DFT results

r2SCAN+rVV10 gives the rubidium yttrium zirconium selenide Rb2Y2ZrSe6 in C2/m, no. 12 a field gradient Vzz (Zr) of 0.58 ×10²¹ V/m², a field gradient's asymmetry (Zr) of 0.79, a quadrupole coupling size (Zr) of 2.48 MHz and a highest NQR line (Zr) of 0.679 MHz.